Calculated properties

According to r2SCAN, Ti2RuCu (P4/mmm) has a heat of formation of -0.4 eV atom⁻¹.
At the r2SCAN+rVV10 level, cubic potassium magnesium fluoride (100) covered by cubic MgSe2(100) shows an interfacial work of separation of 0.358 J/m², a minimum distance across the interface d_min of 2.01 angstrom and an interface dipole of 1.04 eV.